First-principles data

Calculations on La2AgMg (Amm2) with r²SCAN (remark: doubtful) yield a density of states within about 0.2 eV of the Fermi level of 0.870 states/eV per atom.